When Hf2Rh2In in P4/mbm is calculated with r2SCAN, the net magnetic moment is 0.00 μB per formula unit.
We ran r2SCAN on potassium stannate in Pnma and found that its net magnetic moment is 0.00 μB per formula unit.
We ran PBE on YNi2Ga in Pnma and found that its net magnetic moment is 0.00 μB per formula unit.
When LiCaAg2SnBi in P-4m2 is calculated with r2SCAN, the net magnetic moment is 0.00 μB per formula unit.